formula, space group, method, result
KPrSe2, R-3m, r2SCAN+rVV10, volume 31.0 A^3/atom
MnNb₅, "P4/mmm, tetragonal", MS0, calculated energy gap 0.00 eV
Cd₂P₂O₇·2H₂O, "P1̄, triclinic", r2SCAN, calculated minimum vertical gap between the valence and conduction bands 4.16 eV
Im-3m Mo(110) on Pnma YF3(010), -, r2SCAN+rVV10, shortest nearest-neighbor distance across the interface 2.25 Å; dipole potential step across the interface 0.975 eV